{"formula": "CaCu3Sn4O12", "sg": "Im-3", "xc": "r2SCAN", "phonon free energy at 50 K [meV atom⁻¹]": 65, "phonon free energy at 100 K [meV atom⁻¹]": 64, "phonon free energy at 200 K [meV atom⁻¹]": 55, "phonon free energy at 298 K [meV atom⁻¹]": 38, "phonon free energy at 600 K [meV atom⁻¹]": -49, "phonon free energy at 1000 K [meV atom⁻¹]": -220}
{"formula": "TaAlMg2N4", "sg": "Pmn21", "xc": "r2SCAN", "phonon free energy at 50 K [meV atom⁻¹]": 82, "phonon free energy at 100 K [meV atom⁻¹]": 81, "phonon free energy at 200 K [meV atom⁻¹]": 75, "phonon free energy at 298 K [meV atom⁻¹]": 63, "phonon free energy at 600 K [meV atom⁻¹]": -6, "phonon free energy at 1000 K [meV atom⁻¹]": -151}
{"formula": "HfP2Se6", "sg": "R3", "xc": "r2SCAN+rVV10", "phonon free energy at 50 K [meV atom⁻¹]": 34, "phonon free energy at 100 K [meV atom⁻¹]": 29, "phonon free energy at 200 K [meV atom⁻¹]": 8, "phonon free energy at 298 K [meV atom⁻¹]": -24, "phonon free energy at 600 K [meV atom⁻¹]": -162, "phonon free energy at 1000 K [meV atom⁻¹]": -404}
{"formula": "BaCuO4", "sg": "P-1", "xc": "r2SCAN", "phonon free energy at 50 K [meV atom⁻¹]": 61, "phonon free energy at 100 K [meV atom⁻¹]": 58, "phonon free energy at 200 K [meV atom⁻¹]": 45, "phonon free energy at 298 K [meV atom⁻¹]": 24, "phonon free energy at 600 K [meV atom⁻¹]": -79, "phonon free energy at 1000 K [meV atom⁻¹]": -271}
{"formula": "SnPtS", "sg": "Pca21", "xc": "r2SCAN", "phonon free energy at 50 K [meV atom⁻¹]": 35, "phonon free energy at 100 K [meV atom⁻¹]": 31, "phonon free energy at 200 K [meV atom⁻¹]": 14, "phonon free energy at 298 K [meV atom⁻¹]": -13, "phonon free energy at 600 K [meV atom⁻¹]": -140, "phonon free energy at 1000 K [meV atom⁻¹]": -368}
{"formula": "Ca5Bi3F", "sg": "I4/mcm", "xc": "r2SCAN+rVV10", "phonon free energy at 50 K [meV atom⁻¹]": 25, "phonon free energy at 100 K [meV atom⁻¹]": 19, "phonon free energy at 200 K [meV atom⁻¹]": -6, "phonon free energy at 298 K [meV atom⁻¹]": -42, "phonon free energy at 600 K [meV atom⁻¹]": -195, "phonon free energy at 1000 K [meV atom⁻¹]": -459}
{"formula": "Al2SiO4F2", "sg": "Pnma", "xc": "r2SCAN", "phonon free energy at 50 K [meV atom⁻¹]": 93, "phonon free energy at 100 K [meV atom⁻¹]": 92, "phonon free energy at 200 K [meV atom⁻¹]": 89, "phonon free energy at 298 K [meV atom⁻¹]": 79, "phonon free energy at 600 K [meV atom⁻¹]": 20, "phonon free energy at 1000 K [meV atom⁻¹]": -110}
{"formula": "TlSbO2", "sg": "C2/c", "xc": "r2SCAN+rVV10", "phonon free energy at 50 K [meV atom⁻¹]": 45, "phonon free energy at 100 K [meV atom⁻¹]": 39, "phonon free energy at 200 K [meV atom⁻¹]": 19, "phonon free energy at 298 K [meV atom⁻¹]": -10, "phonon free energy at 600 K [meV atom⁻¹]": -140, "phonon free energy at 1000 K [meV atom⁻¹]": -369}
{"formula": "LaPO4", "sg": "P6222", "xc": "r2SCAN", "phonon free energy at 50 K [meV atom⁻¹]": 84, "phonon free energy at 100 K [meV atom⁻¹]": 83, "phonon free energy at 200 K [meV atom⁻¹]": 73, "phonon free energy at 298 K [meV atom⁻¹]": 57, "phonon free energy at 600 K [meV atom⁻¹]": -26, "phonon free energy at 1000 K [meV atom⁻¹]": -188}
{"formula": "Sn2MnTe4", "sg": "C2/m", "xc": "r2SCAN+rVV10", "phonon free energy at 50 K [meV atom⁻¹]": 16, "phonon free energy at 100 K [meV atom⁻¹]": 8, "phonon free energy at 200 K [meV atom⁻¹]": -24, "phonon free energy at 298 K [meV atom⁻¹]": -68, "phonon free energy at 600 K [meV atom⁻¹]": -246, "phonon free energy at 1000 K [meV atom⁻¹]": -542}
{"formula": "KHCO3", "sg": "P21/c", "xc": "r2SCAN+rVV10", "phonon free energy at 50 K [meV atom⁻¹]": 133, "phonon free energy at 100 K [meV atom⁻¹]": 131, "phonon free energy at 200 K [meV atom⁻¹]": 120, "phonon free energy at 298 K [meV atom⁻¹]": 104, "phonon free energy at 600 K [meV atom⁻¹]": 27, "phonon free energy at 1000 K [meV atom⁻¹]": -121}
{"formula": "VBa3S5", "sg": "Pnma", "xc": "r2SCAN+rVV10", "phonon free energy at 50 K [meV atom⁻¹]": 31, "phonon free energy at 100 K [meV atom⁻¹]": 26, "phonon free energy at 200 K [meV atom⁻¹]": 5, "phonon free energy at 298 K [meV atom⁻¹]": -28, "phonon free energy at 600 K [meV atom⁻¹]": -169, "phonon free energy at 1000 K [meV atom⁻¹]": -416}
{"formula": "CdBeGe2As4", "sg": "I-4", "xc": "r2SCAN", "phonon free energy at 50 K [meV atom⁻¹]": 37, "phonon free energy at 100 K [meV atom⁻¹]": 33, "phonon free energy at 200 K [meV atom⁻¹]": 16, "phonon free energy at 298 K [meV atom⁻¹]": -12, "phonon free energy at 600 K [meV atom⁻¹]": -139, "phonon free energy at 1000 K [meV atom⁻¹]": -365}
{"formula": "AlSrH5", "sg": "Pbcm", "xc": "r2SCAN", "phonon free energy at 50 K [meV atom⁻¹]": 148, "phonon free energy at 100 K [meV atom⁻¹]": 146, "phonon free energy at 200 K [meV atom⁻¹]": 140, "phonon free energy at 298 K [meV atom⁻¹]": 131, "phonon free energy at 600 K [meV atom⁻¹]": 78, "phonon free energy at 1000 K [meV atom⁻¹]": -34}
{"formula": "cubic perovskite RuBaO3", "xc": "r2SCAN", "phonon free energy at 50 K [meV atom⁻¹]": 52, "phonon free energy at 100 K [meV atom⁻¹]": 50, "phonon free energy at 200 K [meV atom⁻¹]": 38, "phonon free energy at 298 K [meV atom⁻¹]": 18, "phonon free energy at 600 K [meV atom⁻¹]": -82, "phonon free energy at 1000 K [meV atom⁻¹]": -273}
{"formula": "VNa3OS3", "sg": "Cmc21", "xc": "r2SCAN", "phonon free energy at 50 K [meV atom⁻¹]": 43, "phonon free energy at 100 K [meV atom⁻¹]": 40, "phonon free energy at 200 K [meV atom⁻¹]": 23, "phonon free energy at 298 K [meV atom⁻¹]": -3, "phonon free energy at 600 K [meV atom⁻¹]": -125, "phonon free energy at 1000 K [meV atom⁻¹]": -343}
{"formula": "Gd3NCl6", "sg": "P-1", "xc": "r2SCAN", "phonon free energy at 50 K [meV atom⁻¹]": 33, "phonon free energy at 100 K [meV atom⁻¹]": 28, "phonon free energy at 200 K [meV atom⁻¹]": 7, "phonon free energy at 298 K [meV atom⁻¹]": -24, "phonon free energy at 600 K [meV atom⁻¹]": -162, "phonon free energy at 1000 K [meV atom⁻¹]": -404}
{"formula": "C10H10CuN6O6", "sg": "P-1", "xc": "r2SCAN+rVV10", "phonon free energy at 50 K [meV atom⁻¹]": 185, "phonon free energy at 100 K [meV atom⁻¹]": 184, "phonon free energy at 200 K [meV atom⁻¹]": 177, "phonon free energy at 298 K [meV atom⁻¹]": 166, "phonon free energy at 600 K [meV atom⁻¹]": 112, "phonon free energy at 1000 K [meV atom⁻¹]": 2}
{"formula": "V4MgO10", "sg": "P-1", "xc": "r2SCAN+U", "phonon free energy at 50 K [meV atom⁻¹]": 77, "phonon free energy at 100 K [meV atom⁻¹]": 76, "phonon free energy at 200 K [meV atom⁻¹]": 69, "phonon free energy at 298 K [meV atom⁻¹]": 56, "phonon free energy at 600 K [meV atom⁻¹]": -20, "phonon free energy at 1000 K [meV atom⁻¹]": -174}
{"formula": "Y2Co(SO4)2(TeO3)2", "sg": "P-1", "xc": "r2SCAN+U", "phonon free energy at 50 K [meV atom⁻¹]": 79, "phonon free energy at 100 K [meV atom⁻¹]": 77, "phonon free energy at 200 K [meV atom⁻¹]": 67, "phonon free energy at 298 K [meV atom⁻¹]": 49, "phonon free energy at 600 K [meV atom⁻¹]": -37, "phonon free energy at 1000 K [meV atom⁻¹]": -205}
{"formula": "PaYSe4", "sg": "C2/m", "xc": "r2SCAN+rVV10", "phonon free energy at 50 K [meV atom⁻¹]": 24, "phonon free energy at 100 K [meV atom⁻¹]": 18, "phonon free energy at 200 K [meV atom⁻¹]": -6, "phonon free energy at 298 K [meV atom⁻¹]": -42, "phonon free energy at 600 K [meV atom⁻¹]": -194, "phonon free energy at 1000 K [meV atom⁻¹]": -457}
{"formula": "Na3Ni(CO3)(PO4)", "sg": "P21/m", "xc": "r2SCAN+U", "phonon free energy at 50 K [meV atom⁻¹]": 85, "phonon free energy at 100 K [meV atom⁻¹]": 83, "phonon free energy at 200 K [meV atom⁻¹]": 74, "phonon free energy at 298 K [meV atom⁻¹]": 58, "phonon free energy at 600 K [meV atom⁻¹]": -25, "phonon free energy at 1000 K [meV atom⁻¹]": -188}
{"formula": "Zn2HfO4", "sg": "C2/m", "xc": "r2SCAN", "phonon free energy at 50 K [meV atom⁻¹]": 61, "phonon free energy at 100 K [meV atom⁻¹]": 59, "phonon free energy at 200 K [meV atom⁻¹]": 48, "phonon free energy at 298 K [meV atom⁻¹]": 29, "phonon free energy at 600 K [meV atom⁻¹]": -65, "phonon free energy at 1000 K [meV atom⁻¹]": -247}
{"formula": "Cs2Hg3Se4", "sg": "Ibam", "xc": "r2SCAN+rVV10", "phonon free energy at 50 K [meV atom⁻¹]": 13, "phonon free energy at 100 K [meV atom⁻¹]": 2, "phonon free energy at 200 K [meV atom⁻¹]": -35, "phonon free energy at 298 K [meV atom⁻¹]": -84, "phonon free energy at 600 K [meV atom⁻¹]": -280, "phonon free energy at 1000 K [meV atom⁻¹]": -599}